{"compound": "crystalline V3Ta/a-Al2O3, with 7 interfacial O atoms per nm²", "method": "r²SCAN with HSE06 band edges", "remark": "a learned potential made the glass; doubtful", "Schottky barrier height for holes [eV]": 4.146}
{"compound": "crystalline AlTa/a-ZrO2", "method": "r²SCAN with HSE06 band edges", "remark": "a learned potential made the glass; doubtful", "Schottky barrier height for holes [eV]": 3.967}